DFT results

Within r2SCAN+U, Ra2LaWO6 (space group R-3m) is found to have a sizes of spin moments (with spin-orbit coupling, W) of 0.41 μB.
Within r²SCAN, SrCoSn2 (space group Cmcm) is found to have a sizes of spin moments (with spin-orbit coupling, Co) of 1.02 μB.
Within r2SCAN+rVV10, Ba2NiPaS5 (space group Cmc21) is found to have a sizes of spin moments (with spin-orbit coupling, Ni) of 0.80 μB.
Co4Ni4Ir (space group C2/m) was studied in r²SCAN, where its sizes of spin moments (with spin-orbit coupling, Co) equals 2.01 μB, its sizes of spin moments (with spin-orbit coupling, Ni) equals 0.75 μB, its sizes of spin moments (with spin-orbit coupling, Ir) equals 0.74 μB and its net spin moment (with spin-orbit coupling) equals 11.05 μB per formula unit.